Simulation summary

Crystal & Space group & Functional & Result \\
\hline
Rb3BiO3 & P213 & r2SCAN & n(Rb 4p) per atom summed over filled states 6.0; band center ε_4p − E$_{VBM}$ of occupied Rb states -9.92 eV; n(Bi 6s) per atom summed over filled states 1.4; band center ε_6s − E$_{VBM}$ of occupied Bi states -8.11 eV; n(Bi 6p) per atom summed over filled states 1.8; band center ε_6p − E$_{VBM}$ of occupied Bi states -2.28 eV \\
Fe$_5$B$_2$P & I4/mcm & r2SCAN & n(Fe 3d) per atom summed over filled states 6.8; barycentre of the filled part of the Fe 3d band referenced to the Fermi energy -3.11 eV; n(B 2p) per atom summed over filled states 2.8; barycentre of the filled part of the B 2p band referenced to the Fermi energy -5.18 eV; n(P 3p) per atom summed over filled states 3.8; barycentre of the filled part of the P 3p band referenced to the Fermi energy -6.00 eV \\
Pd$_5$SbAs & P4/mmm & r2SCAN & n(As 4s) per atom summed over filled states 1.6; barycentre of the filled part of the As 4s band referenced to the Fermi energy -12.55 eV; n(As 4p) per atom summed over filled states 3.5; barycentre of the filled part of the As 4p band referenced to the Fermi energy -5.13 eV \\
PdPtBi & C2/m & r2SCAN & n(Pd 4d) per atom summed over filled states 9.3; barycentre of the filled part of the Pd 4d band referenced to the Fermi energy -2.75 eV; n(Pt 5d) per atom summed over filled states 9.1; barycentre of the filled part of the Pt 5d band referenced to the Fermi energy -3.05 eV; n(Bi 6s) per atom summed over filled states 1.8; barycentre of the filled part of the Bi 6s band referenced to the Fermi energy -11.12 eV \\